## VMnB2 (space group Pnma)
r2SCAN results
conventional cell volume (Z = 4): 141.9 Å³

## TiTa2V3N6 (space group P3m1)
PBEsol results
conventional cell volume: 112.3 Å³
number of formula units Z: 1

## ZrSi2 (space group Cmmm)
r2SCAN results
conventional cell volume (Z = 4): 203.5 Å³

## CsAgHgSe2 (space group I-4m2)
HSE06 results
conventional cell volume (Z = 2): 298.5 Å³

## body-centered cubic Ag
MACE-MPA-0 (machine-learned potential) results
conventional cell volume (2 atoms): 36.52 Å³
volume per atom: 18.26 Å³

## CrPt9Ag2 (space group P4/mmm)
PBEsol results
conventional cell volume (Z = 1): 179.5 Å³
volume per atom: 14.96 Å³

## CaY2Ge2 (space group P4/mbm)
r2SCAN results
conventional cell volume: 247.4 Å³
number of atoms in the cell: 10

## α-B2O3 (space group P3_121)
r²SCAN+rVV10 results
conventional cell volume: 133.2 Å³
number of formula units Z: 3

## Hf3PtZn2 (space group P-3m1)
optB86b-vdW results
conventional cell volume (Z = 1): 106.9 Å³

## NiAs-type PtSn (space group P6_3/mmc)
OFR2 results
conventional cell volume: 80.22 Å³
number of formula units Z: 2
volume per atom: 20.05 Å³

## Ga3BNAs3 (space group Cm)
PET-MAD-S 1.6 (machine-learned potential) results
conventional cell volume (Z = 2): 280.7 Å³

## CdAl2GeO6 (space group P-3m1)
rev-vdW-DF2 results
conventional cell volume: 113.3 Å³
number of formula units Z: 1